First-principles data

When defect stannite ZnIn2Se4 is calculated with LDA, the unit cell volume is 362.3 Å³ and the number of atoms in the cell is 14.
When BaZrO3 (R-3c) is calculated with HSE06, the cell volume (hexagonal axes) is 442.2 Å³ and the number of formula units Z is 6.
When Nb4MnSi (P4/mcc) is calculated with r²SCAN, the unit cell volume (Z = 2) is 197.4 Å³ and the volume per atom is 16.45 Å³.
When RaSr4Cl10 (R-3m) is calculated with r2SCAN+rVV10, the unit cell volume (hexagonal axes, 45 atoms) is 1320 Å³.
When In3AlP3Sb (Pm) is calculated with PBEsol, the unit cell volume (8 atoms) is 209.5 Å³ and the volume per atom is 26.19 Å³.
We ran TM on K2MgSnS4 (I-42m) and found that its unit cell volume is 385.0 Å³ and its number of formula units Z is 2.
When BaPtZnIn (R3m) is calculated with PET-OMAD-S (machine-learned potential), the volume of the unit cell (hexagonal axes) is 308.9 Å³ and the number of atoms in the cell is 12.
When ZrSnS3Se (P3m1) is calculated with rev-vdW-DF2, the cell volume V is 139.9 Å³, the number of atoms in the cell is 6 and the volume per atom is 23.32 Å³.